Calculated properties

At the r2SCAN+rVV10 level, Mg4Se3S (R3m) (at 300 K) shows a lattice component of thermal conductivity (κ_l) of 16 W/m·K, a lattice thermal conductivity without isotope scattering of 17 W/m·K, a lattice contribution to the thermal conductivity with 100 nm grains of 8.6 W/m·K, a lattice thermal diffusivity of 11 mm²/s, a C_V per unit volume of 1.50 MJ/(m³ K) and a heat-capacity-weighted mean anharmonic linewidth relative to frequency (%) of 0.74.

According to r²SCAN, an O-for-S substitution (O_S) in Li2PbSnS2Se2 (C2, #5) (1 in 8) has a substitution energy E_sub of -1.2 eV.

According to r²SCAN, Hf3CoIr2 (Cmmm, #65) has an E_f of -0.8 eV atom⁻¹.

According to r2SCAN+rVV10, RaAu2F12 (P-4m2, #115) has an electron effective mass of 1.60 m0.

At the r²SCAN level, MgSc2ZrO6 (R3) shows a ρ_calc of 4.30 g/cc, an energy above the lowest-energy combination of other phases of 52 meV atom⁻¹ and a cohesive energy of 6.84 eV atom⁻¹.

At the r2SCAN+rVV10 level, YGaMoO6 (Pna21, #33) shows a ρ_calc of 5.74 g/cc, an energy above the lowest-energy combination of other phases of 17 meV atom⁻¹ and a cohesive energy of 6.09 eV atom⁻¹.

According to r²SCAN, strontium dialuminate (C2/c, #15) has a ΔE_hull of 13 meV atom⁻¹, a cohesive energy of 6.32 eV atom⁻¹ and a ρ_calc of 3.25 g/cc. When SrAl4O7 (β, orthorhombic, Cmme) is measured, the density is 4.84 g/cm³ (single crystal, X-ray density, phase prepared at high pressure).

According to r²SCAN, cubic strontium titanate has an EFG V_zz (Sr) of 0.00 ×10²¹ V/m², an EFG V_zz (Ti) of 0.00 ×10²¹ V/m², an EFG V_zz (O) of 1.61 ×10²¹ V/m², an EFG asymmetry parameter η at the O site of 0.00, a magnitude of e²qQ/h at the O site of 0.996 MHz and a highest-frequency O NQR line of 0.299 MHz.

At the HSE06 level, NiBiF5 (C2/c, #15) (spins parallel) shows a calculated bandgap energy of 5.1 eV.

At the r²SCAN level, Ga15NiSb16 (I-43m, #217) (remark: doubtful: the moment doesn't fit the electron count, so bands are partly filled on this k-mesh) shows a calculated E_gap (HOMO-LUMO) of 0.000 eV.

At the r²SCAN level, KThP3O10 (P212121) shows a number of electrons in occupied 3p states per P atom of 1.1, a centre of gravity of the occupied P 3p states with respect to the top of the valence band of -5.24 eV, a number of electrons in occupied 2p states per O atom of 4.9 and a centre of gravity of the occupied O 2p states with respect to the top of the valence band of -2.71 eV.

At the r²SCAN level, La2MgGa3Al4 (P-4m2, #115) shows a number of electrons in occupied 5d states per La atom of 2.3, a barycentre of the filled part of the La 5d band referenced to the Fermi energy of -2.38 eV, a number of electrons in occupied 4f states per La atom of 0.2, a barycentre of the filled part of the La 4f band referenced to the Fermi energy of -1.47 eV, a number of electrons in occupied 4s states per Ga atom of 1.0 and a barycentre of the filled part of the Ga 4s band referenced to the Fermi energy of -7.21 eV.